Simulation summary

HSE06 with spin-orbit coupling where it matters, over all directions gives cristobalite-type BPO4 (I-4) an average electron effective mass of 0.57 m₀.